DFT results

Q: What does r2SCAN give for NaEuFeH6 (F-43m, no. 216)?
A: The H quadrupolar coupling constant C_Q (absolute value) is 0.059 MHz and the highest nuclear quadrupole resonance frequency of hydrogen is 0.047 MHz.

Q: What does HSE06+SOC give for In0.75Ga0.25As0.5P0.5/Ga0.25In0.75As, (001) orientation, at the in-plane lattice constant of InP?
A: The E_c(second layer) - E_c(first layer) is -0.241 eV, the E_v(first layer) - E_v(second layer) is -0.271 eV, the theoretical band gap of the first layer is 0.960 eV and the theoretical band gap of the second layer is 0.448 eV.

Task: estimate the MACE-MPA-0 (machine-learned potential) result for NaGaAsH (P63mc, no. 186).
Answer: bulk modulus 32 GPa

Task: estimate the r2SCAN result for Zr4GeN2 (Cmcm).
Answer: shear modulus 95.8 GPa, E 245 GPa, ν 0.28, ρ 7.09 g cm⁻³, hydrostatic bulk modulus 182 GPa and universal anisotropy factor A_U 0.31